Calculated properties

BaCu₃O₄ (Cmmm)
functional: DFT-PBEsol
remark: doubtful
total magnetic moment: 0.27 μB/formula unit

Ag₃ZrTe₄ (P4̄3m)
functional: DFT-r2SCAN
total magnetic moment: 0.00 μB/formula unit